{"compound": "C2N2Se3", "space_group": "Pnma", "method": "PBEsol+D3(BJ)", "calculated direct band gap [eV]": 1.858}
{"compound": "CaZrV2O8", "space_group": "I-4m2", "system": "hydrogen interstitial", "method": "r²SCAN with HSE06 band edges", "remark": "further charges may be stable", "emission bandwidth at 300 K for hole capture by a center of charge 0 [eV]": 0.68}
{"compound": "Zr5AlSn2", "space_group": "I4/mcm", "method": "r²SCAN", "magnetic moment per atom [Bohr magnetons per atom]": 0.06}
{"compound": "BaV(PO4)2", "space_group": "P-1", "method": "r²SCAN+U shifted to the HSE06 gap", "calculated onset–gap separation (E_onset − E_gap) [eV]": 0.18, "optical absorption edge at 10 μm⁻¹ (direct transitions only) [eV]": 4.13, "direct absorption coefficient at 589 nm [per μm]": 0.00, "ideal PCE at 0.5 μm absorber thickness (direct transitions only) [%]": 5.6}
{"compound": "Ag2SnSTe2", "space_group": "Cmc21", "system": "(100)-oriented surface, film thickness 6.6 Å", "method": "r²SCAN", "surface ionization potential [eV]": 5.49}
{"compound": "Ho2SiO4Se", "space_group": "Pbcm", "system": "at a temperature of 300 K", "method": "r²SCAN", "single-grain lattice thermal conductivity κ_l (a axis, 100 nm grain) [W/m·K]": 1.8, "phonon thermal conductivity in the b direction inside one 100 nm grain [W/m·K]": 2.9, "intragranular κ_lat along the c axis (grain size 100 nm) [W/m·K]": 1.8}
{"compound": "ThIr2Si2", "space_group": "P4/nmm", "method": "r²SCAN", "phonon-limited resistivity at 300 K along the most conductive direction (r2SCAN) [μΩ·cm]": 39.50}
{"compound": "alpha-germanium(IV) nitride", "system": "at a temperature of 300 K", "method": "r²SCAN", "lattice thermal conductivity (κ_l) along [100] [W/m·K]": 39, "lattice contribution to the b-axis thermal conductivity [W/m·K]": 39, "c-axis phonon thermal conductivity k_ph [W/m·K]": 59}
{"compound": "ZrSe2S", "space_group": "P21/m", "method": "HSE06", "calculated band gap energy E_g of the free-standing monolayer [eV]": 1.47}
{"compound": "K2NaMgF6", "space_group": "Fm-3m", "method": "r²SCAN", "magnetic moment per atom [Bohr magnetons per atom]": 0.10}
{"compound": "La2PdScO6", "space_group": "C2/m", "method": "r²SCAN", "mean atoms-in-molecules (AIM) charge on La [e]": 2.14, "mean atoms-in-molecules (AIM) charge on Pd [e]": 1.25, "mean atoms-in-molecules (AIM) charge on Sc [e]": 2.05, "mean atoms-in-molecules (AIM) charge on O [e]": -1.26}
{"compound": "aluminium niobate", "space_group": "P2/c", "system": "biaxially strained by +2% in the (100) plane", "method": "r²SCAN", "cell length a [angstrom]": 4.456, "b [angstrom]": 5.559, "c-axis length [angstrom]": 4.964, "calculated density [g/cc]": 4.967, "mean nearest-neighbour distance [angstrom]": 1.901, "shortest O nearest-neighbour distance [angstrom]": 1.895}
{"compound": "PdAu2Sn4", "space_group": "R-3m", "method": "HSE06", "calculated band gap [eV]": 0.00}
{"compound": "Sr2Rh4Sn3As", "space_group": "P-4m2", "method": "r²SCAN", "elastic stiffness constant C11 [GPa]": 145, "elastic stiffness constant C12 [GPa]": 75.1, "elastic stiffness constant C13 [GPa]": 86.3, "elastic stiffness constant C33 [GPa]": 136, "elastic stiffness constant C44 [GPa]": 33.7, "elastic stiffness constant C66 [GPa]": 28.8}
{"compound": "CeB4O6(OH)2Cl", "space_group": "Cc", "method": "r²SCAN+U", "G-modulus [GPa]": 47.8, "modulus of elasticity in tension [GPa]": 120, "Poisson ratio (ν)": 0.26, "calculated density [g/cc]": 3.36, "bulk modulus B [GPa]": 79.5, "elastic anisotropy (universal index)": 1.6}
{"compound": "PrPtSb", "space_group": "P63mc", "method": "r²SCAN", "L* value": 74, "redness (a*)": 2, "b*": 9, "chroma (C*_ab)": 9}